Calculated properties

BaIrGe (P4/nmm), -3% biaxial strain in the (001) plane; SevenNet-0 (machine-learned potential); energy relative to the unstrained cell 9.975 meV/atom; mean in-plane stress, positive in tension -2.116 GPa
Nb4Mo2C3As3 (C2/c); r2SCAN; mean Bader basin volume (Nb) 12.4 Å³; mean Bader basin volume (Mo) 13.0 Å³; mean Bader basin volume (C) 11.2 Å³; mean Bader basin volume (As) 19.7 Å³
CsTbZnSe3 (Cmcm), nitrogen at the selenium position, site 4c at 0 0.95 0.25; r2SCAN+rVV10 with HSE06 band edges (remark: further charges may be stable; 4f levels left out); transition level above valence band (0/-1) 0.45 eV; transition level below conduction band (0/-1) 2.53 eV
BaSrSi4 (P6/mmm); PET-OMat-S (machine-learned potential); bulk modulus 52 GPa
K2RuBr2F4 (C2/m); r2SCAN; hole mass (at 15° from the normal to the ab plane) 1.9 m_e; hole mass (along b) 3.5 m_e; hole mass (at 15° from a) 16 m_e
Ba4SrF10 (I4/m); r2SCAN; gap slope with pressure 65.9 meV/GPa; theoretical gap slope with log volume -4.17 eV; theoretical least direct gap slope with log volume -4.43 eV; hydrostatic bulk modulus 63.3 GPa
YSc2In3Se6 (C2/m), Sc on Y's site, in the growth that favours it most; r2SCAN+rVV10 with HSE06 band edges; formation energy with Fermi level in mid gap 0.00 eV
LaGeS3 (P21/c); r2SCAN; strongest infrared line 151 cm-1; strongest infrared line's intensity 231 km/mol; total infrared intensity 1934 km/mol; highest polar longitudinal frequency 428 cm-1
RbSm2CuS4 (Cmcm); the study of doping limits (r2SCAN, against HSE06's band edges); n-type doping limit below the conduction-band bottom -0.01 eV; p-type doping limit above the valence-band top -0.22 eV
Tl2SrUF8 (Pmmm); r2SCAN+U; mean Bader charge (Tl) 0.88 e; mean Bader charge (Sr) 1.74 e; mean Bader charge (U) 2.89 e; mean Bader charge (F) -0.80 e
BaZnOTe (P3m1); r2SCAN+rVV10; mean Bader basin volume (Ba) 27.2 Å³; mean Bader basin volume (Zn) 14.8 Å³; mean Bader basin volume (O) 17.0 Å³; mean Bader basin volume (Te) 41.8 Å³
Y6FeSb2 (P-62m); r2SCAN+rVV10; electrons per atom (filled shells, Sb 5p) 3.9; band centre from the Fermi level (filled shells, Sb 5p) -3.16 eV